Calculated properties

MnKSi2O6 (C2/c, #15) was studied in r2SCAN+U, where its calculated VBM–CBM gap equals 0.92 eV.
Within r2SCAN, SnAuBaGe2 (I4mm, #107) is found to have a calculated VBM–CBM gap of 0.00 eV.
CuLa2RbS6 (C2/c, #15) was studied in HSE06, where its calculated VBM–CBM gap equals 2.38 eV.
NiLiSb (P6_3/mmc, #194) was studied in r2SCAN, where its calculated VBM–CBM gap equals 0.00 eV.
BGaP2 (R3m, #160) was studied in HSE06@PBE, where its calculated VBM–CBM gap equals 1.09 eV.
Within HSE06, Ca2Hf3Ta2O13 (P1) is found to have a calculated VBM–CBM gap of 5.32 eV.
Within r2SCAN, AuLi5O4 (C2/m, #12) is found to have a calculated VBM–CBM gap of 2.43 eV.
Within r2SCAN, PtV7 (Pm-3, #200) is found to have a calculated VBM–CBM gap of 0.00 eV.
Within HSE06, cubic SnK2I6 is found to have a calculated VBM–CBM gap of 0.64 eV.
MoNa2O4 (Fd-3m, #227) (+1% uniaxial strain along [001], other dimensions held) was studied in HSE06@PBE, where its calculated VBM–CBM gap equals 6.32 eV. When unstrained MoNa2O4 (Fd-3m) is measured, the optical gap is 4.57 eV (absorption edge from [F(R)hv]^2 plot, UV-Vis diffuse reflectance).
Within r2SCAN, ZnPrH (P4/mmm, #123) (remark: 4f levels left out) is found to have a calculated VBM–CBM gap of 0.00 eV.
A 2D form of VHfSe4 (P2/m, #10) (1 layer) was studied in PBEsol, where its calculated VBM–CBM gap equals 0.00 eV.